| crystal | symmetry | method | result |
|---|---|---|---|
| Mn17O32As6 | P-1, no. 2 | r2SCAN+U | volume of the unit cell (Z = 1) 652.8 Å³; volume per atom 11.87 Å³ |
| GaNb2AlSb2 | P-4m2, no. 115 | PET-OMat-S (machine-learned potential) | unit cell volume 118.3 Å³; number of formula units Z 1 |
| SnGaPt4Y4 | P4/mnc, no. 128 | PET-OMAD-S (machine-learned potential) | volume of the conventional unit cell (Z = 2) 418.4 Å³; volume per atom 20.92 Å³ |
| Mg3MoN4 | C2/m | DFT-r2SCAN | unit-cell volume (32 atoms) 383.7 Å³ |